DFT results

We ran WC on Y4PSe2Te [P2/m, #10] and found that its conventional cell volume is 193.9 Å³ and its number of atoms in the cell is 8.
When Pb4FeSb6S14 [P21/c] is calculated with HSE06+D3 (remark: D3 may have made this false), the cell volume is 1144 Å³, the number of formula units Z is 2 and the volume per atom is 22.89 Å³.
When TbRu2P2 [I4/mmm] is calculated with r²SCAN, the volume of the conventional unit cell (10 atoms) is 155.9 Å³ and the volume per atom is 15.59 Å³.
When Sr2CoO4 [I4/mmm, #139] is calculated with r²SCAN, the unit cell volume (Z = 2) is 176.5 Å³.
We ran AM05 on Sn5SiGe6 [P3m1, #156] and found that its unit cell volume is 332.3 Å³, its number of formula units Z is 1 and its volume per atom is 27.69 Å³.
We ran PBE on ScGa2AlO6 [R3, #146] and found that its unit cell volume (hexagonal axes, 30 atoms) is 307.4 Å³.
When Sr2Co2GaC [Immm, #71] is calculated with r²SCAN, the unit-cell volume (12 atoms) is 239.5 Å³ and the volume per atom is 19.96 Å³.
When Bi2Sb2Se3Te3 [Cm, #8] is calculated with PBE+D3(BJ), the cell volume (20 atoms) is 583.6 Å³.
We ran PBEsol on K3LuV2O8 [P-3m1, #164] and found that its unit cell volume (Z = 1) is 221.7 Å³.
We ran PBEsol on W3Si2 [P4/mbm, #127] and found that its cell volume is 141.9 Å³, its number of formula units Z is 2 and its volume per atom is 14.19 Å³.
When Ag2In2GeSe6 [Cc, #9] is calculated with revTPSS, the volume of the unit cell is 1154 Å³ and the number of formula units Z is 4.
When CsCl-type LiTl is calculated with PBE, the unit cell volume is 42.58 Å³, the number of formula units Z is 1 and the volume per atom is 21.29 Å³.
When RbPb2PuBr8 [P2/m, #10] is calculated with r²SCAN+rVV10, the unit-cell volume is 448.4 Å³ and the number of atoms in the cell is 12.
We ran PBEsol on molybdenum (Mo) and found that its cell volume is 30.61 Å³ and its number of atoms in the cell is 2.
We ran r²SCAN+rVV10 on GaAlSb2 [I-42d, #122] and found that its unit-cell volume is 461.4 Å³, its number of formula units Z is 4 and its volume per atom is 28.84 Å³.
We ran HSEsol on Cs2AgNbS4 [Fddd, #70] and found that its unit cell volume (64 atoms) is 2038 Å³.
When Rb3BAs2 [C2/c, #15] is calculated with r²SCAN+rVV10, the volume of the unit cell (24 atoms) is 813.4 Å³.
When zircon-type ytterbium vanadate is calculated with r²SCAN0, the unit-cell volume (24 atoms) is 304.8 Å³ and the volume per atom is 12.70 Å³.
When BiSbTe3 [R3m, #160] is calculated with r²SCAN+rVV10, the volume of the conventional unit cell (hexagonal axes) is 509.3 Å³, the number of atoms in the cell is 15 and the volume per atom is 33.95 Å³.
We ran WC on Y2PdZnO6 [R-3, #148] and found that its volume of the unit cell (hexagonal axes, Z = 3) is 347.7 Å³.
We ran MACE-MPA-0 (machine-learned potential) on Sr2YSbO6 [I4/m] and found that its unit-cell volume (20 atoms) is 290.6 Å³ and its volume per atom is 14.53 Å³.
When hexagonal YPdAl is calculated with PBEsol, the unit-cell volume is 174.6 Å³, the number of atoms in the cell is 9 and the volume per atom is 19.40 Å³.
We ran PBEsol on InAl4GaN6 [Cm, #8] and found that its unit-cell volume (24 atoms) is 272.7 Å³.
When KNaTe [Pnma, #62] is calculated with PBEsol, the conventional cell volume (Z = 4) is 396.3 Å³.